Simulation summary

formula, space group, system, theory, remark, result
Mn2Rh3Bi, P-3m1, -, vdW-DF-C09, -, electronic DOS in a window of about ±0.2 eV centered on the Fermi energy 0.656 states/eV per atom; spin polarisation near the Fermi level 8.52 %; largest local spin magnetic moment μ_spin 3.711 Bohr magnetons
calcium selenogallate (CaGa2Se4), Fddd, -, r²SCAN, -, formation energy per atom -1.18 eV per atom
MnPd3, I4/mmm, -, r²SCAN, -, theoretical electronic band gap 0.00 eV
MnRhBi3, Cmmm, "scheme: MBD-FI, parts: layers", HSE06 without dispersion (on r2SCAN+rVV10's structures), -, exfoliation energy per unit area from dispersion-uncorrected HSE06 9.5 meV Å⁻²
cubic cadmium selenide (110) with a Ba2ZrO4 (001) overlayer, -, -, r2SCAN+rVV10, -, work of separation 0.598 J/m^2; shortest nearest-neighbour distance across the interface 2.18 angstrom; interface dipole barrier -2.15 eV
Hg3Te2Se, Imm2, -, r2SCAN+rVV10, -, net magnetization 0.00 Bohr magnetons per atom
BaCa2Ga2Ge2, Immm, -, r²SCAN, -, "4s-projected electron count per Ge site in the occupied bands 1.5; germanium 4s band centre (filled states only, Fermi level at zero) -8.21 eV; 4p-projected electron count per Ge site in the occupied bands 3.7; germanium 4p band centre (filled states only, Fermi level at zero) -1.97 eV"
TiN(111) contact to 4H-SiC(0001) with interstitial Cl at the interface, -, 3.05·10¹⁴ at./cm², HSE, the contact is strongly strained; a lone dopant may differ; an idealized interface; the same calculation in r2SCAN failed its lab check on Si and Ge, "E_interface − E_bulk(4H-SiC) of the dopant -1.85 eV; bulk-to-interface segregation energy ΔE_seg (TiN bulk reference) -0.65 eV; impurity energy difference between bulk TiN and bulk 4H-SiC, E(TiN) − E(4H-SiC) -1.20 eV"
BaSm2Sc2O7, P42/mnm, -, r²SCAN, -, cell volume per atom 14.0 Å^3/atom
LiBeGa3As4, I222, -, r²SCAN, -, net magnetization 0.00 Bohr magnetons per atom
KDyS2 (10-14) with a sodium bromide (100) overlayer, -, -, r2SCAN+rVV10, -, work of separation 0.649 J/m^2; shortest nearest-neighbour distance across the interface 2.79 angstrom; interface dipole barrier -0.00941 eV
chromium (110) coating on hafnium oxide (001) (baddeleyite structure), -, -, r2SCAN+rVV10, this method failed a lab check: a work of adhesion's change between two substrates, contact angle 108 degrees